First-principles data

| crystal | symmetry | case | theory | result |
|---|---|---|---|---|
| ordered Zr0.75Ti0.25O2 | I-42m | Zr-site Ca (CaZr) | r2SCAN, against HSE06's band edges | defect acceptor level above the valence band edge 1.02 eV; ionization energy of the deepest defect level, measured from the nearer band edge 1.02 eV; defect emission peak energy 2.99 eV; classical carrier capture barrier ΔE_b 1.56 eV |
| Pb2Ti3O8 | C2/m | Mn on Ti's site | r2SCAN+rVV10, against HSE06's band edges | defect acceptor level above the valence band edge 1.91 eV |